DFT results

| compound | symmetry | theory | remark | result |
|---|---|---|---|---|
| 2H-SnS2 | P-3m1 | PET-MAD (a learned potential that was trained on r2SCAN), at its own relaxed structure and not DFT's | - | volume of the conventional unit cell 71.43 Å³; number of atoms in the cell 3 |
| A15 Cr3Ge | - | AM05 | - | volume of the conventional unit cell (8 atoms) 92.35 Å³; volume per atom 11.54 Å³ |
| Ga2TaTi3C2 | P3m1 | BLYP | - | volume of the conventional unit cell 116.2 Å³; number of formula units Z 1; volume per atom 14.53 Å³ |
| Al4MnHgSe8 | P-4 | r2SCAN+rVV10 | - | volume of the conventional unit cell (Z = 1) 351.5 Å³; volume per atom 25.11 Å³ |
| Ti3Se4 | P63/m | r2SCAN | - | volume of the conventional unit cell 305.5 Å³; number of atoms in the cell 14; volume per atom 21.82 Å³ |
| Al5Cu3NiIr | P4mm | r2SCAN | - | volume of the conventional unit cell (Z = 1) 127.8 Å³ |
| Ni4Al | I4/m | r2SCAN | - | volume of the conventional unit cell (Z = 2) 108.7 Å³ |
| TaLaBa2O6 | R-3 | PBEsol | - | volume of the conventional unit cell (hexagonal axes) 475.8 Å³; number of atoms in the cell 30; volume per atom 15.86 Å³ |
| Ga4Au4PdNi3Pt4 | I4mm | r2SCAN | - | volume of the conventional unit cell 464.3 Å³; number of atoms in the cell 32; volume per atom 14.51 Å³ |
| Co2Zr | Fd-3m | r2SCAN | - | volume of the conventional unit cell (24 atoms) 320.1 Å³; volume per atom 13.34 Å³ |
| Al2TiSi | I4/mmm | r2SCAN | - | volume of the conventional unit cell 237.1 Å³; number of formula units Z 4 |
| Zr4PbBi | I4mm | r2SCAN | - | volume of the conventional unit cell 284.5 Å³; number of atoms in the cell 12; volume per atom 23.71 Å³ |
| Ti5NbN6 | P-3m1 | r2SCAN | - | volume of the conventional unit cell 116.7 Å³; number of formula units Z 1 |
| Cr4Na3O8 | R3m | PBE | - | volume of the conventional unit cell (hexagonal axes, 45 atoms) 477.9 Å³; volume per atom 10.62 Å³ |
| U2CaSrO8 | C2/m | r2SCAN | - | volume of the conventional unit cell 951.8 Å³; number of formula units Z 6 |
| ordered GaTe0.5Se0.5 | P-3m1 | PET-OMAD-S+D3(BJ) (machine-learned potential) | - | volume of the conventional unit cell 406.6 Å³; number of atoms in the cell 16 |
| Zn11Ca | Pm-3m | r2SCAN | - | volume of the conventional unit cell 569.9 Å³; number of atoms in the cell 36; volume per atom 15.83 Å³ |
| CuPd2Zn | Fm-3m | LDA | - | volume of the conventional unit cell 204.5 Å³; number of atoms in the cell 16 |
| In5Al7Fe9 | P1 | PBEsol | - | volume of the conventional unit cell 309.0 Å³; number of atoms in the cell 21; volume per atom 14.72 Å³ |
| Cd4S2SeTe | R3m | vdW-DF3-opt2 | - | volume of the conventional unit cell (hexagonal axes) 687.2 Å³; number of formula units Z 3 |
| Pt2Pd4Ge3 | Amm2 | HISS+SOC | - | volume of the conventional unit cell 268.7 Å³; number of formula units Z 2 |
| Co3HfB2 | P6/mmm | r2SCAN | - | volume of the conventional unit cell (6 atoms) 60.18 Å³ |
| Ni2CuSn3 | R-3c | PBEsol | - | volume of the conventional unit cell (hexagonal axes) 618.5 Å³; number of atoms in the cell 36 |
| OsRbCsO4 | I-4 | r2SCAN | - | volume of the conventional unit cell (14 atoms) 376.2 Å³ |
| orpiment (As2S3) | - | B3LYP | it relaxed far from the starting structure | volume of the conventional unit cell 721.4 Å³; number of formula units Z 4 |
| Zn2HgMgSe4 | P3m1 | LDA | - | volume of the conventional unit cell 194.6 Å³; number of atoms in the cell 8 |
| NbFeCa2O6 | R3 | r2SCAN+U | - | volume of the conventional unit cell (hexagonal axes) 357.0 Å³; number of atoms in the cell 30 |
| Sr6YRhB6O18 | R-3 | r2SCAN | - | volume of the conventional unit cell (hexagonal axes, 96 atoms) 1181 Å³ |
| CuAu-ordered InGaSb2 | P-4m2 | PBE | - | volume of the conventional unit cell 132.5 Å³; number of formula units Z 1 |
| Ni12GdB6 | R-3m | r2SCAN | - | volume of the conventional unit cell (hexagonal axes, 57 atoms) 564.3 Å³ |
| Zn3Si2GeP6 | C2 | SevenNet-l3i5 (machine-learned potential) | - | volume of the conventional unit cell (Z = 2) 473.4 Å³ |
| AlGa5Sb6 | C222 | PBE | - | volume of the conventional unit cell (Z = 2) 721.8 Å³ |